Calculated properties

Calculations on CsMg₂RhSb₃O₁₁(OH) (P1̄, no. 2) with DFT-r2SCAN yield a cell volume of 509.2 Å³, a number of atoms in the cell of 40 and a volume per atom of 12.73 Å³.

Calculations on CeRhIn₅ (P4/mmm, no. 123) with DFT (LDA) yield a conventional cell volume of 154.6 Å³, a number of formula units Z of 1 and a volume per atom of 22.08 Å³.

Calculations on Li₂Nb₂SeS₅ (Cm, no. 8) with SevenNet-0 (machine-learned potential) yield a volume of the unit cell of 362.2 Å³ and a number of formula units Z of 2.

Calculations on ZrMnGaC (P6̄m2, no. 187) with DFT-r2SCAN (remark: doubtful) yield a volume of the unit cell of 114.0 Å³ and a number of formula units Z of 2.

With DFT-PBEsol, we obtain for NbSi₄C₅ (R3m, no. 160) a unit-cell volume (hexagonal axes) of 331.6 Å³ and a number of formula units Z of 3.

Calculations on TaTi₂W₂Mo (Amm2, no. 38) with DFT-r2SCAN yield a conventional cell volume (Z = 2) of 196.0 Å³.

Calculations on CaHf4N5 (I4/m) with DFT-r2SCAN yield a unit-cell volume (Z = 2) of 238.8 Å³ and a volume per atom of 11.94 Å³.

Calculations on Hf2Ni2GaBi (I-42d) with DFT-PBEsol yield a unit-cell volume (Z = 4) of 429.7 Å³.

Calculations on FeCoRh₂As₄ (Cc, no. 9) with PET-OMat-S (machine-learned potential) yield a cell volume of 472.1 Å³ and a number of atoms in the cell of 32.

Calculations on SrMnS₃ (P6₃mc, no. 186) with MACE-MPA-0 (machine-learned potential) yield a cell volume of 207.9 Å³ and a number of atoms in the cell of 10.

Calculations on Sc3In3Se4S2 (Cmcm) with r2SCAN+rVV10 yield a unit-cell volume of 1146 Å³, a number of formula units Z of 4 and a volume per atom of 23.88 Å³.

With DFT-PBEsol, we obtain for Ba₄N₂ClI (R3̄m, no. 166) a cell volume V (hexagonal axes) of 685.8 Å³ and a number of formula units Z of 3.

With DFT-PBE, we obtain for CaSe₂ (Pnnm, no. 58) a conventional cell volume (6 atoms) of 178.0 Å³ and a volume per atom of 29.67 Å³.

With DFT-r2SCAN, we obtain for TiAlSi (Cmcm, no. 63) a unit cell volume of 178.4 Å³, a number of formula units Z of 4 and a volume per atom of 14.87 Å³.

Calculations on Ta₄AuC₂S (P6̄m2, no. 187) with DFT-PBEsol yield a unit cell volume of 110.9 Å³ and a number of atoms in the cell of 8.

With PET-OMAD-S (machine-learned potential), we obtain for TaW₃ (R3̄m, no. 166) a volume of the conventional unit cell (hexagonal axes) of 596.7 Å³, a number of formula units Z of 9 and a volume per atom of 16.57 Å³.